## Ac2O2Te (I4/mmm)
r2SCAN results
m_e* (DOS): 0.48 m_0
N_C (300 K): 8.5e+18 cm^-3
energy difference between the first and second conduction bands: 0.44 eV
hole effective mass m_h*: 0.63 m_0
DOS effective mass m*_DOS (holes): 4.1 m_0
effective DOS N_v (T = 300 K): 2.1e+20 cm^-3

## K3NbBr2Cl6 (C2/m)
r2SCAN+rVV10 results
m_e* (DOS): 4.9 m_0
N_C (300 K): 2.7e+20 cm^-3
energy difference between the first and second conduction bands: 0.02 eV
hole effective mass m_h*: 5.7 m_0
DOS effective mass m*_DOS (holes): 5.2 m_0
effective DOS N_v (T = 300 K): 3e+20 cm^-3

## PbBiO2F (P3m1)
r2SCAN+rVV10 results
m_e* (DOS): 0.98 m_0
N_C (300 K): 2.4e+19 cm^-3
energy difference between the first and second conduction bands: 2.21 eV
hole effective mass m_h*: 1.5 m_0
DOS effective mass m*_DOS (holes): 1.6 m_0
effective DOS N_v (T = 300 K): 4.9e+19 cm^-3

## NaAg(NO2)2 (Fdd2)
r2SCAN results
m_e* (DOS): 9.6 m_0
N_C (300 K): 7.5e+20 cm^-3
energy difference between the first and second conduction bands: 0.00 eV
hole effective mass m_h*: 5.6 m_0
DOS effective mass m*_DOS (holes): 8.3 m_0
effective DOS N_v (T = 300 K): 6e+20 cm^-3

## C17H15N3S2 (P-1)
r2SCAN+rVV10 results
m_e* (DOS): 5.6 m_0
N_C (300 K): 3.3e+20 cm^-3
energy difference between the first and second conduction bands: 0.02 eV
hole effective mass m_h*: 32 m_0
DOS effective mass m*_DOS (holes): 15 m_0
effective DOS N_v (T = 300 K): 1.4e+21 cm^-3

## A-site-ordered perovskite GdCu3Fe4O12
r2SCAN+U results
m_e* (DOS): 28 m_0
N_C (300 K): 3.8e+21 cm^-3
energy separation to the next conduction band of the same spin: 0.00 eV
hole effective mass m_h*: 2.4 m_0
DOS effective mass m*_DOS (holes): 5.3 m_0
effective DOS N_v (T = 300 K): 3.1e+20 cm^-3

## SiO2 (P6522)
r2SCAN results
m_e* (DOS): 0.63 m_0
N_C (300 K): 1.2e+19 cm^-3
energy difference between the first and second conduction bands: 2.42 eV
hole effective mass m_h*: 12 m_0
DOS effective mass m*_DOS (holes): 20 m_0
effective DOS N_v (T = 300 K): 2.2e+21 cm^-3

## CsNa2GaF6 (R3)
r2SCAN results
m_e* (DOS): 0.55 m_0
N_C (300 K): 1e+19 cm^-3
energy difference between the first and second conduction bands: 3.01 eV
hole effective mass m_h*: 14 m_0
DOS effective mass m*_DOS (holes): 16 m_0
effective DOS N_v (T = 300 K): 1.6e+21 cm^-3

## Os2Si3 (Pbcn)
r2SCAN results
m_e* (DOS): 0.62 m_0
N_C (300 K): 1.2e+19 cm^-3
energy difference between the first and second conduction bands: 0.00 eV
hole effective mass m_h*: 0.40 m_0
DOS effective mass m*_DOS (holes): 0.48 m_0
effective DOS N_v (T = 300 K): 8.4e+18 cm^-3

## Rb3AgF4 (Pmn21)
r2SCAN results
m_e* (DOS): 0.58 m_0
N_C (300 K): 1.1e+19 cm^-3
energy difference between the first and second conduction bands: 0.76 eV
hole effective mass m_h*: 5.5 m_0
DOS effective mass m*_DOS (holes): 7.7 m_0
effective DOS N_v (T = 300 K): 5.3e+20 cm^-3

## K3Ce2YS6 (C2/m)
r2SCAN+rVV10 results
m_e* (DOS): 1.5 m_0
N_C (300 K): 4.5e+19 cm^-3
energy separation to the next conduction band of the same spin: 0.06 eV
separation between the spin-up and spin-down conduction band minima: 0.12 eV
DOS effective mass m*_DOS (holes): 14 m_0
effective DOS N_v (T = 300 K): 1.3e+21 cm^-3

## RbKCu4P2 (I-4m2)
r2SCAN+rVV10 results
m_e* (DOS): 0.55 m_0
N_C (300 K): 1e+19 cm^-3
energy difference between the first and second conduction bands: 0.09 eV
hole effective mass m_h*: 0.54 m_0
DOS effective mass m*_DOS (holes): 1.4 m_0
effective DOS N_v (T = 300 K): 3.9e+19 cm^-3

## KNa2AlH6 (R3)
r2SCAN results
m_e* (DOS): 0.51 m_0
N_C (300 K): 9e+18 cm^-3
energy difference between the first and second conduction bands: 1.59 eV
hole effective mass m_h*: 3.1 m_0
DOS effective mass m*_DOS (holes): 5.5 m_0
effective DOS N_v (T = 300 K): 3.2e+20 cm^-3

## Li2MgH4 (Pbam)
r2SCAN results
m_e* (DOS): 0.76 m_0
N_C (300 K): 1.7e+19 cm^-3
energy difference between the first and second conduction bands: 0.54 eV
hole effective mass m_h*: 0.85 m_0
DOS effective mass m*_DOS (holes): 0.95 m_0
effective DOS N_v (T = 300 K): 2.3e+19 cm^-3

## Sr2Ca3As4 (P21/c)
r2SCAN+rVV10 results
m_e* (DOS): 4.6 m_0
N_C (300 K): 2.5e+20 cm^-3
energy difference between the first and second conduction bands: 0.00 eV
hole effective mass m_h*: 0.85 m_0
DOS effective mass m*_DOS (holes): 1.5 m_0
effective DOS N_v (T = 300 K): 4.6e+19 cm^-3

## K3Tl3SnBr8 (R-3m)
r2SCAN+rVV10 results
m_e* (DOS): 1.6 m_0
N_C (300 K): 4.9e+19 cm^-3
energy difference between the first and second conduction bands: 0.25 eV
hole effective mass m_h*: 4.9 m_0
DOS effective mass m*_DOS (holes): 10 m_0
effective DOS N_v (T = 300 K): 8.5e+20 cm^-3